First-principles data

Ba2CuZn [R3m] (at 3 GPa) was studied in r2SCAN+D3(BJ), where its density of electronic states g(E) within roughly 0.2 eV on either side of the Fermi level equals 0.790 states/eV per atom and its mean Fermi velocity ⟨vF⟩ equals 3.930 10⁵ m/s.
Ti2Ni4InGa [P4/mmm] was studied in DFT-PBEsol, where its density of electronic states g(E) within roughly 0.2 eV on either side of the Fermi level equals 1.021 states/eV per atom, its shear modulus (VRH average) equals 51.15 GPa, its Young's modulus (Voigt–Reuss–Hill average) equals 139.2 GPa, its elastic tensor component C11 equals 250.7 GPa, its elastic tensor component C12 equals 108.7 GPa and its elastic tensor component C13 equals 147.4 GPa.
VRuCu2 [P4/mmm] was studied in r2SCAN+SOC, where its density of electronic states g(E) within roughly 0.2 eV on either side of the Fermi level equals 0.419 states/eV per atom, its highest spin magnetic moment among all atomic sites equals 1.144 μB and its highest atom-resolved orbital moment mL in absolute value equals 0.021 μB.
MgTi2Pt2 [Immm] (on the lattice of MgSc2Pt2) was studied in WC, where its density of electronic states g(E) within roughly 0.2 eV on either side of the Fermi level equals 1.073 states/eV per atom, its spin polarisation near the Fermi level equals 21.28 % and its highest spin magnetic moment among all atomic sites equals 0.388 μB.
Within HSE12, TiMoCN [P-3m1] is found to have a density of electronic states g(E) within roughly 0.2 eV on either side of the Fermi level of 0.370 states/eV per atom.
NbCr5 [Cmmm] was studied in HISS, where its density of electronic states g(E) within roughly 0.2 eV on either side of the Fermi level equals 0.409 states/eV per atom.
Co3NiGe4 [Pm] was studied in DFT-PBEsol, where its density of electronic states g(E) within roughly 0.2 eV on either side of the Fermi level equals 0.493 states/eV per atom.
Within mBEEF, Ga3AlAsSb3 [P3m1] is found to have a density of electronic states g(E) within roughly 0.2 eV on either side of the Fermi level of 0.030 states/eV per atom.
Ba2SrRuO6 [I4/m] ((001) biaxial strain, ε = -1.5%) was studied in DFT-r2SCAN (remark: not the ground state), where its density of electronic states g(E) within roughly 0.2 eV on either side of the Fermi level equals 0.403 states/eV per atom, its spin polarisation near the Fermi level equals 99.99 %, its highest spin magnetic moment among all atomic sites equals 1.178 μB, its strain energy equals 3.886 meV per atom and its avg. in-plane stress (+ = tension) equals -2.999 GPa.
CoBi2O6 [P-31m] (+1.6% uniaxial deformation along [0001]) was studied in r2SCAN+rVV10, where its density of electronic states g(E) within roughly 0.2 eV on either side of the Fermi level equals 0.274 states/eV per atom, its spin polarisation near the Fermi level equals -93.99 %, its highest spin magnetic moment among all atomic sites equals 2.707 μB, its strain energy equals 1.008 meV per atom and its uniaxial stress (+ tensile, − compressive) equals 1.682 GPa.
RuPt2Ni2Ga5 [P4mm] (at the lattice parameters of RuPt2Ni2Al5) was studied in DFT-PBEsol, where its density of electronic states g(E) within roughly 0.2 eV on either side of the Fermi level equals 0.397 states/eV per atom.
A (010)-oriented film of Fe2Zr3Si4 (slab thickness of about 8 Å, indexed in the ordered cell, Fe atoms nearest the surface replaced with Cu) was studied in HISS, where its density of electronic states g(E) within roughly 0.2 eV on either side of the Fermi level equals 0.317 states/eV per atom.